Sr2IrGe2 [C2/m] by r2SCAN => energy of formation -0.65 eV/atom
calcium metaborate [C2/c] by HSE06 => calculated least direct gap 7.31 eV
HgZn4Te5 [R3m] by r2SCAN => lowest optical phonon at the zone centre (negative if imaginary) 20.98 cm⁻¹
Ag3OF2 [Pnma] by r2SCAN => net moment 0.00 μB/atom